A random alloy of GaSe0.375S0.625 (P63/mmc) was studied in r2SCAN+rVV10, where its mixing enthalpy equals 4.5 meV/atom, its symmetric Margules parameter W equals 0.039 eV per shared site, its D_calc equals 4.35 g/cm³ and its (V − V_Vegard)/V_Vegard equals 0.4 %.
A random mixed crystal of PdTe0.75Bi0.25 (#194) was studied in r²SCAN, where its mixing enthalpy equals -12.9 meV/atom, its symmetric Margules parameter W equals -0.137 eV per shared site, its D_calc equals 9.62 g/cm³ and its (V − V_Vegard)/V_Vegard equals 0.0 %.
A random mixed crystal of CuAl0.233Sc0.767O2 (#194) was studied in r²SCAN, where its mixing enthalpy equals 30.2 meV/atom, its symmetric Margules parameter W equals 0.676 eV per shared site, its D_calc equals 4.70 g/cm³ and its (V − V_Vegard)/V_Vegard equals 0.1 %.
A random mixed crystal of Ta2V0.75Ni0.25O6 (#136) was studied in r2SCAN+U, where its mixing enthalpy equals 0.4 meV/atom, its symmetric Margules parameter W equals 0.021 eV per shared site, its D_calc equals 8.17 g/cm³ and its (V − V_Vegard)/V_Vegard equals 0.0 %.
Within r²SCAN, a random mixed crystal of Bi2O2Te0.625Se0.375 (#139) (remark: The cell didn't keep the structure that is given, since the atoms of one kind of site moved 0.09 Å together, so its values are those of a distorted form) is found to have a mixing enthalpy of 5.3 meV/atom, a symmetric Margules parameter W of 0.112 eV per shared site, a D_calc of 9.30 g/cm³ and a (V − V_Vegard)/V_Vegard of 1.5 %.
A random alloy of AlSb0.745As0.255 (F-43m) was studied in r2SCAN+rVV10, where its mixing enthalpy equals 19.9 meV/atom, its symmetric Margules parameter W equals 0.210 eV per shared site, its D_calc equals 4.15 g/cm³ and its (V − V_Vegard)/V_Vegard equals -0.2 %.
A random mixed crystal of V0.5Cr0.5Si2 (#180) was studied in r²SCAN, where its mixing enthalpy equals 11.6 meV/atom, its symmetric Margules parameter W equals 0.140 eV per shared site, its net spin magnetization equals 0.08 Bohr magnetons per atom, its D_calc equals 4.94 g/cm³ and its (V − V_Vegard)/V_Vegard equals 0.2 %.
Within r²SCAN, a random mixed crystal of Ni0.5Rh0.5Al (#221) is found to have a mixing enthalpy of 33.9 meV/atom, a symmetric Margules parameter W of 0.272 eV per shared site, a D_calc of 7.13 g/cm³ and a (V − V_Vegard)/V_Vegard of 0.9 %.
A random alloy of MoS1.872O0.128 (R3m) was studied in r2SCAN+rVV10, where its mixing enthalpy equals 15.6 meV/atom, its symmetric Margules parameter W equals 0.389 eV per shared site, its D_calc equals 4.92 g/cm³ and its (V − V_Vegard)/V_Vegard equals 1.4 %.
A random mixed crystal of Sc0.25Zr0.75Al3 (#221) was studied in r²SCAN, where its mixing enthalpy equals -4.5 meV/atom, its symmetric Margules parameter W equals -0.096 eV per shared site, its D_calc equals 3.91 g/cm³ and its (V − V_Vegard)/V_Vegard equals 0.0 %.
A random mixed crystal of Y0.5La1.5O3 (#206) was studied in r²SCAN, where its mixing enthalpy equals 18.5 meV/atom, its symmetric Margules parameter W equals 0.246 eV per shared site, its D_calc equals 5.71 g/cm³ and its (V − V_Vegard)/V_Vegard equals -0.1 %.
Within r2SCAN+U, a random mixed crystal of Ta2V0.917Mg0.083O6 (#136) is found to have a mixing enthalpy of 0.1 meV/atom, a symmetric Margules parameter W of 0.008 eV per shared site, a D_calc of 8.07 g/cm³ and a (V − V_Vegard)/V_Vegard of 0.0 %.
A random mixed crystal of CdGeAs1.5P0.5 (#122) was studied in r2SCAN+rVV10, where its mixing enthalpy equals 3.2 meV/atom, its symmetric Margules parameter W equals 0.034 eV per shared site, its D_calc equals 5.37 g/cm³ and its (V − V_Vegard)/V_Vegard equals -0.1 %.
Within r²SCAN, a random mixed crystal of Nb1.875Bi0.125O5 (#15) is found to have a mixing enthalpy of 2.1 meV/atom, a symmetric Margules parameter W of 0.124 eV per shared site, a D_calc of 5.47 g/cm³ and a (V − V_Vegard)/V_Vegard of -0.1 %.
A random mixed crystal of In1.25Al0.75O3 (#167) was studied in r²SCAN, where its mixing enthalpy equals 90.9 meV/atom, its symmetric Margules parameter W equals 0.969 eV per shared site, its D_calc equals 6.31 g/cm³ and its (V − V_Vegard)/V_Vegard equals 1.1 %.
A random mixed crystal of Sc0.25V0.75N (#225) was studied in r²SCAN, where its mixing enthalpy equals 21.9 meV/atom, its symmetric Margules parameter W equals 0.233 eV per shared site, its D_calc equals 5.55 g/cm³ and its (V − V_Vegard)/V_Vegard equals -0.1 %.